{"compound": "TaMn6Pd", "space_group": "Amm2", "system": "(100) surface", "method": "r2SCAN meta-GGA", "γ_surf [J/m2]": 1.67}